Q: What does mBEEF give for LiCoO2 (P6_3/mmc, #194)?
A: The cell volume V is 64.58 Å³, the number of formula units Z is 2 and the volume per atom is 8.072 Å³.

Q: What does r2SCAN give for Cs2Li2HfS4 (C2/m, #12)?
A: The cell volume V (Z = 2) is 436.1 Å³.

Q: What does r2SCAN give for Sc3BN4 (P-6m2, #187)?
A: The cell volume V is 99.88 Å³, the number of atoms in the cell is 8 and the volume per atom is 12.48 Å³.

Task: estimate the PBE result for double perovskite Tl2NiMnO6.
Answer: cell volume V (Z = 2) 225.8 Å³